Computed values

crystal	symmetry	case	functional	remark	result
NiAgGa4	P4/mmm	-1% [001] uniaxial strain	PET-OMat-S (machine-learned potential)	-	strain energy 0.233 meV per atom; tension-positive uniaxial stress -0.424 GPa
Na2PdIrF8	P-1	-	DFT-r2SCAN	-	Na-site Vzz -0.63 ×10²¹ V/m²; EFG asymmetry parameter η at the Na site 0.88; abs(CQ) for Na 1.58 MHz; highest-frequency Na NQR line 0.885 MHz
TaNi5	P-62m	-3% uniaxial strain along [0001]	MACE-MPA-0 (machine-learned potential)	-	softest optical mode frequency at q = 0 (negative if unstable) 134.1 cm-1
CrFeCo2	P4/mmm	-	DFT-r2SCAN	-	minimum Co–Co interatomic distance 2.52 Å; Cr–Fe nearest-neighbor distance 2.52 Å
a-Be0.6Ti0.4O1.4/4H-SiC	-	-	dielectric-dependent PBE0	a learned potential made the glass	computed gate dielectric bandgap 5.262 eV
interface between Zr2Rh and diamond(111)	-	-	DFT-r2SCAN	-	interfacial energy σ 2.59 J m⁻²
La3SbN2	Cmcm	-	DFT-r2SCAN	-	total magnetic moment per atom 0.00 μ_B/atom
Zr2N2Se	P63/mmc	-	AMSET without the carriers' screening of phonons (r2SCAN's bands fitted to HSE06's, with spin-orbit coupling)	-	relative contribution of polar optical phonons to hole scattering in the pure crystal at 600 K 97 %; ratio of the maximum p-type power factor along the best axis to the worst-axis power factor at the same carrier concentration (AMSET, 600 K) 13.3; p-type PF_max (AMSET, best axis, 600 K) 12.2 μW/(cm K²); hole conductivity σp from AMSET (10¹⁹ holes/cm³, 600 K) 40 S/cm; μp from AMSET at 600 K and 10¹⁹ holes/cm³ 25 cm2/V·s
ordered Mg0.5Cd0.25Zn0.25Te	Pmm2	-	DFT-r2SCAN	-	effective mass of electrons 0.16 m₀
zinc-blende InN	-	chlorine-for-nitrogen substitution (ClN), 1-in-16 replacement	DFT-HSE06	doubtful	cell spin magnetic moment 0.250 Bohr magnetons; max. atomic spin moment ms 0.009 Bohr magnetons
Ti6Rh7Al16	Fm-3m	(100) slab, terminated by half a layer of Rh, with Ti beneath	DFT-r2SCAN	-	shift of the outer Rh atoms toward the vacuum, relative to the slab midplane -0.61 Å
GdIn	Pmmm	-	DFT-r2SCAN	-	absorption cross section per unit volume of a small sphere in water from 400 to 700 nm 16 μm²/μm³; absorption cross section per unit volume of a small sphere in water from 700 to 1350 nm 6.8 μm²/μm³
Y2Rh4Zn2B	I4/mmm	-	DFT-r2SCAN	-	real part of the dielectric function at 633 nm 0.78; imaginary permittivity ε″ at 633 nm 20
BaCaSi	P4/nmm	holes	r2SCAN+SOC	The undoped crystal's own electrons and holes change the coefficient by 10 μV/K or more up to 10¹⁸ per cm³ at 300 K, up to 10²⁰ at 600 K and up to 10²⁰ at 900 K, and the second set's often at heavier doping and lower temperature too. Those values, of which some even have their sign reversed, hang on the gap, and on giving electrons and holes the same relaxation time. r2SCAN usually makes a gap too narrow. HSE06 gives these bands a gap of 0.44 eV	thermopower S with 1e+18 carriers/cm³ at 900 K -97 uV/K; thermopower S with 1e+19 carriers/cm³ at 900 K -67 uV/K; thermopower S with 1e+20 carriers/cm³ at 900 K 203 uV/K; thermopower S with 1e+21 carriers/cm³ at 900 K 169 uV/K
V4OF11	P1	-	r2SCAN+U	-	effective mass of electrons 9.30 m₀
CaLaNi6Pd2B2	P6/mmm	-	DFT-r2SCAN	-	Ca-site Vzz 4.11 ×10²¹ V/m²; EFG asymmetry parameter η at the Ca site 0.00; abs(CQ) for Ca 4.06 MHz; highest-frequency Ca NQR line 0.869 MHz; La-site Vzz 25.5 ×10²¹ V/m²; EFG asymmetry parameter η at the La site 0.00